First-principles data

Within r2SCAN meta-GGA, the silver manganese iridium oxide AgMnIrO$_{6}$ [P-31c] is found to have a free-carrier plasma frequency of 1.63 eV, an rms band velocity at the Fermi level of 2.16 ×10⁵ m/s, a ρλ of 43.2 ×10⁻¹⁶ Ω m², an ω$_{p}$,min of 1.56 eV, a Drude plasma energy (maximum over directions) of 1.76 eV and a best-axis ρλ of 37.8 ×10⁻¹⁶ Ω m².
Mg4Au2Ga3 [P-1] was studied in r2SCAN meta-GGA, where its free-carrier plasma frequency equals 5.63 eV, its rms band velocity at the Fermi level equals 9.22 ×10⁵ m/s, its ρλ equals 15.1 ×10⁻¹⁶ Ω m², its ω$_{p}$,min equals 4.90 eV, its Drude plasma energy (maximum over directions) equals 6.25 eV and its best-axis ρλ equals 12.7 ×10⁻¹⁶ Ω m².
Within r2SCAN meta-GGA, Sc$_{7}$CCl$_{12}$ [R3] is found to have a free-carrier plasma frequency of 0.66 eV, an rms band velocity at the Fermi level of 1.15 ×10⁵ m/s, a ρλ of 136 ×10⁻¹⁶ Ω m², an ω$_{p}$,min of 0.59 eV, a Drude plasma energy (maximum over directions) of 0.78 eV and a best-axis ρλ of 104 ×10⁻¹⁶ Ω m².
Ba2Mg4InGa3 [P-4m2] was studied in r2SCAN meta-GGA, where its free-carrier plasma frequency equals 4.31 eV, its rms band velocity at the Fermi level equals 5.90 ×10⁵ m/s, its ρλ equals 16.3 ×10⁻¹⁶ Ω m², its ω$_{p}$,min equals 3.62 eV, its Drude plasma energy (maximum over directions) equals 4.61 eV and its best-axis ρλ equals 14.3 ×10⁻¹⁶ Ω m².
MoCr4Ga [F-43m] was studied in r2SCAN meta-GGA, where its free-carrier plasma frequency equals 4.62 eV, its rms band velocity at the Fermi level equals 4.30 ×10⁵ m/s and its ρλ equals 10.2 ×10⁻¹⁶ Ω m².
Within r2SCAN meta-GGA, intermetallic YZn$_{3}$ [Pnma] is found to have a free-carrier plasma frequency of 3.77 eV, an rms band velocity at the Fermi level of 4.83 ×10⁵ m/s, a ρλ of 17.7 ×10⁻¹⁶ Ω m², an ω$_{p}$,min of 3.19 eV, a Drude plasma energy (maximum over directions) of 4.24 eV and a best-axis ρλ of 13.9 ×10⁻¹⁶ Ω m².
the scandium cobalt antimonide Sc$_{12}$Co$_{6}$Sb [Im-3] was studied in r2SCAN meta-GGA, where its free-carrier plasma frequency equals 1.48 eV, its rms band velocity at the Fermi level equals 1.82 ×10⁵ m/s, its ρλ equals 45.0 ×10⁻¹⁶ Ω m² and its current spin polarization equals 64 %.
BaLaGa [P4/nmm] was studied in r2SCAN meta-GGA, where its free-carrier plasma frequency equals 1.58 eV, its rms band velocity at the Fermi level equals 3.17 ×10⁵ m/s, its ρλ equals 70.0 ×10⁻¹⁶ Ω m², its ω$_{p}$,min equals 0.81 eV, its Drude plasma energy (maximum over directions) equals 1.85 eV and its best-axis ρλ equals 53.2 ×10⁻¹⁶ Ω m².
Within r2SCAN+U+rVV10, Ca$_{2}$YbCu$_{2}$O$_{4}$Br$_{2}$ [I4/mmm] is found to have a free-carrier plasma frequency of 1.52 eV, an rms band velocity at the Fermi level of 1.28 ×10⁵ m/s, a ρλ of 70.9 ×10⁻¹⁶ Ω m², an ω$_{p}$,min of 0.07 eV, a Drude plasma energy (maximum over directions) of 1.86 eV and a best-axis ρλ of 47.5 ×10⁻¹⁶ Ω m².
intermetallic Nb$_{2}$Ni$_{3}$Rh$_{3}$ [Pmmm] was studied in r2SCAN meta-GGA, where its free-carrier plasma frequency equals 3.40 eV, its rms band velocity at the Fermi level equals 3.54 ×10⁵ m/s, its ρλ equals 18.6 ×10⁻¹⁶ Ω m², its ω$_{p}$,min equals 2.98 eV, its Drude plasma energy (maximum over directions) equals 3.77 eV and its best-axis ρλ equals 13.9 ×10⁻¹⁶ Ω m².
intermetallic Ag$_{5}$Zn$_{4}$Ga$_{2}$ [C2/m] was studied in r2SCAN meta-GGA, where its free-carrier plasma frequency equals 6.88 eV, its rms band velocity at the Fermi level equals 10.7 ×10⁵ m/s, its ρλ equals 11.8 ×10⁻¹⁶ Ω m², its ω$_{p}$,min equals 6.32 eV, its Drude plasma energy (maximum over directions) equals 7.19 eV and its best-axis ρλ equals 11.0 ×10⁻¹⁶ Ω m².
intermetallic Sr$_{3}$Mg$_{2}$Ag$_{7}$ [R-3m] was studied in r2SCAN meta-GGA, where its free-carrier plasma frequency equals 4.29 eV, its rms band velocity at the Fermi level equals 5.97 ×10⁵ m/s, its ρλ equals 18.1 ×10⁻¹⁶ Ω m², its ω$_{p}$,min equals 3.85 eV, its Drude plasma energy (maximum over directions) equals 5.06 eV and its best-axis ρλ equals 13.0 ×10⁻¹⁶ Ω m².